Simulation summary

According to r2SCAN, LiSc2Ir (No. 225) has a formation energy of -0.70 eV/atom.
According to r2SCAN+rVV10, C8H12CdN8O4 (No. 14) has a formation energy of -0.30 eV/atom.
According to r2SCAN, Hf5Ta2TlPbB10 (No. 156) has a formation energy of -0.79 eV/atom.
Experimentally, CdFe2O4 (Fd-3m) has a formation enthalpy of -1065 kJ/mol (298 K). At the r2SCAN level, spinel CdFe2O4 (Fd-3m) shows a formation energy of -1.52 eV/atom.